First-principles data

beta-thulium disilicate was studied in r²SCAN, where its 1D u_rms(Tm) at 0 K equals 0.030 Å, its 1D u_rms(Si) at 0 K equals 0.039 Å and its 1D u_rms(O) at 0 K equals 0.056 Å. Within r2SCAN+rVV10, Rb3PS4 (Pnma) is found to have a 1D u_rms(Rb) at 0 K of 0.057 Å, a 1D u_rms(P) at 0 K of 0.050 Å and a 1D u_rms(S) at 0 K of 0.062 Å. Within r²SCAN, Mo9Se11 (P6_3/m) is found to have a 1D u_rms(Mo) at 0 K of 0.036 Å and a 1D u_rms(Se) at 0 K of 0.043 Å. Within r²SCAN, DyNbO4 (C2/c) is found to have a 1D u_rms(Dy) at 0 K of 0.030 Å, a 1D u_rms(Nb) at 0 K of 0.032 Å and a 1D u_rms(O) at 0 K of 0.056 Å. Within r2SCAN+U, MnVF4 (Cmmm) is found to have a 1D u_rms(Mn) at 0 K of 0.045 Å, a 1D u_rms(V) at 0 K of 0.042 Å and a 1D u_rms(F) at 0 K of 0.065 Å. TiMn2 (P6_3/mmc) was studied in r²SCAN, where its 1D u_rms(Ti) at 0 K equals 0.042 Å and its 1D u_rms(Mn) at 0 K equals 0.040 Å. Within r2SCAN+rVV10, LaPdBi (F-43m) is found to have a 1D u_rms(La) at 0 K of 0.035 Å, a 1D u_rms(Pd) at 0 K of 0.044 Å and a 1D u_rms(Bi) at 0 K of 0.032 Å. Within r²SCAN, ScIn2AlO6 (R3) is found to have a 1D u_rms(Sc) at 0 K of 0.039 Å, a 1D u_rms(In) at 0 K of 0.032 Å, a 1D u_rms(Al) at 0 K of 0.043 Å and a 1D u_rms(O) at 0 K of 0.052 Å.